{"formula": "Ho3Pt2", "sg": "#148", "xc": "r²SCAN", "formation enthalpy [eV atom⁻¹]": -1.20}
{"formula": "ZnGa3Al12", "sg": "P4/mmm", "case": "Ge substituting for Al (site 3 of 5), 1 in 24", "xc": "r2SCAN+SOC", "density of states N(E) averaged over approximately EF ± 0.4 eV [states/eV per atom]": 0.340}
{"formula": "Ta5Re", "sg": "#123", "xc": "PBEsol", "mean atomic volume [Å^3/atom]": 17.0}
{"formula": "Ca3SiN3F", "sg": "#15", "case": "electron transport", "xc": "r2SCAN with spin–orbit coupling", "thermoelectric power at 600 K and a carrier density of 1e+18 cm⁻³ [μV/K]": -501, "thermoelectric power at 600 K and a carrier density of 1e+19 cm⁻³ [μV/K]": -306, "thermoelectric power at 600 K and a carrier density of 1e+20 cm⁻³ [μV/K]": -134, "thermoelectric power at 600 K and a carrier density of 1e+21 cm⁻³ [μV/K]": -67}
{"formula": "CaZnNiF6", "sg": "#102", "xc": "HSE06", "high-frequency dielectric constant": 2.21, "n": 1.49, "birefringence δ": 0.030, "optical reflectivity at photon energies below Eg": 0.038, "electronic polarisability [Å³ per formula unit]": 7.86}
{"formula": "Mg2CuAu4", "sg": "#139", "xc": "LDA (VWN)", "calculated bandgap energy [eV]": 0.00}
{"formula": "AgTiF5", "sg": "#71", "case": "positive charge carriers (holes)", "xc": "r2SCAN with spin–orbit coupling", "thermoelectric power at 300 K and a carrier density of 1e+18 cm⁻³ [μV/K]": 761, "thermoelectric power at 300 K and a carrier density of 1e+19 cm⁻³ [μV/K]": 563, "thermoelectric power at 300 K and a carrier density of 1e+20 cm⁻³ [μV/K]": 366, "thermoelectric power at 300 K and a carrier density of 1e+21 cm⁻³ [μV/K]": 181}
{"formula": "ScAg4 (110) surface", "sg": "#87", "case": "t_film = 4.6 Å", "xc": "r²SCAN", "average nearest-neighbour interatomic distance [Å]": 2.865, "height difference between the highest and lowest nuclei in the film [Å]": 3.570, "shortest nearest-neighbor distance [Å]": 2.858}